With r2SCAN, we obtain for BaMn2As2 (barium manganese arsenide) (space group I4/mmm) a vibrational free energy (50 K) of 26 meV/atom, a vibrational free energy (100 K) of 21 meV/atom, a vibrational free energy (200 K) of -2 meV/atom, a vibrational free energy (298 K) of -36 meV/atom, a vibrational free energy (600 K) of -184 meV/atom and a vibrational free energy (1000 K) of -439 meV/atom.
With r2SCAN+rVV10, we obtain for MoS (molybdenum monosulfide) (space group Pnma) an energy of formation of -0.73 eV per atom.